Computed values

Sc₆Ni₁₆Ge₇ (No. 225)
functional: r2SCAN meta-GGA
volume of the conventional unit cell: 1542 Å³
number of atoms in the cell: 116
volume per atom: 13.29 Å³

Sc2ZrGaO (P4/mmm)
functional: r²SCAN+D3(BJ)-ATM
volume of the conventional unit cell: 82.20 Å³
number of atoms in the cell: 5

Sc₂AsPO₈ (No. 38)
functional: DFT-LDA
volume of the conventional unit cell: 279.8 Å³
number of atoms in the cell: 24

hexagonal zirconium ruthenium phosphide
functional: r2SCAN meta-GGA
volume of the conventional unit cell: 137.1 Å³
number of formula units Z: 3

C2F6S (P21/m)
functional: PET-MAD-S 1.6+D3(BJ) (machine-learned potential)
volume of the conventional unit cell: 243.1 Å³
number of formula units Z: 2

Zr₂CO (No. 123)
functional: HSE06 hybrid DFT
volume of the conventional unit cell (Z = 1): 49.23 Å³

CdHgZn₅Se₇ (No. 160)
functional: HSE06 hybrid DFT
volume of the conventional unit cell (hexagonal axes): 1042 Å³
number of formula units Z: 3
volume per atom: 24.81 Å³

PbBi₂MgO₈ (No. 44)
functional: r2SCAN meta-GGA
volume of the conventional unit cell (Z = 2): 315.4 Å³

LuPtP (No. 38)
functional: HSE12s
volume of the conventional unit cell (6 atoms): 109.2 Å³
volume per atom: 18.20 Å³

NbS₂ICl (No. 2)
functional: r²SCAN+rVV10
volume of the conventional unit cell (10 atoms): 251.7 Å³
volume per atom: 25.17 Å³

beta-InGaO₃
functional: MACE-MPA-0+D3(BJ) (machine-learned potential)
volume of the conventional unit cell: 252.0 Å³
number of atoms in the cell: 20
volume per atom: 12.60 Å³

PtNi₃Al₄ (No. 65)
functional: DFT (PBEsol)
volume of the conventional unit cell (16 atoms): 197.9 Å³
volume per atom: 12.37 Å³

Cr₆GaGe (No. 200)
functional: MACE-MPA-0 (machine-learned potential)
volume of the conventional unit cell (8 atoms): 96.77 Å³

PdRhF₆ (No. 14)
functional: r2SCAN meta-GGA
volume of the conventional unit cell: 200.8 Å³
number of atoms in the cell: 16

Li₂AlHO₂ (No. 164)
functional: r2SCAN meta-GGA
volume of the conventional unit cell: 47.82 Å³
number of formula units Z: 1

ordered Ta₀.₂₅Nb₀.₇₅ (No. 225)
functional: PET-OMAD-S (machine-learned potential)
volume of the conventional unit cell (16 atoms): 281.4 Å³

Hg₂Cd₂GeS₆ (No. 9)
functional: r²SCAN+rVV10
volume of the conventional unit cell: 1027 Å³
number of formula units Z: 4
volume per atom: 23.34 Å³

ordered MgSe₀.₇₅Te₀.₂₅ (No. 8)
functional: DFT-LDA
volume of the conventional unit cell (16 atoms): 441.6 Å³

2H-tungsten diselenide
functional: PBE+D3(BJ)
volume of the conventional unit cell: 119.2 Å³
number of formula units Z: 2

HgZnSSe (P4/mmm)
functional: r2SCAN meta-GGA
volume of the conventional unit cell: 80.62 Å³
number of formula units Z: 1
volume per atom: 20.16 Å³

ScBiRu₂O₆ (No. 146)
functional: r²SCAN+rVV10
volume of the conventional unit cell (hexagonal axes, Z = 3): 352.7 Å³

AlPOTe3 (P1)
functional: DFT (PBEsol)
volume of the conventional unit cell: 168.6 Å³
number of formula units Z: 1
volume per atom: 28.09 Å³

TiTaOs₂ (No. 225)
functional: r2SCAN meta-GGA
volume of the conventional unit cell (Z = 4): 244.6 Å³

Mn₄Ga₅Al₄Si₂ (No. 2)
functional: r2SCAN meta-GGA
volume of the conventional unit cell: 211.1 Å³
number of atoms in the cell: 15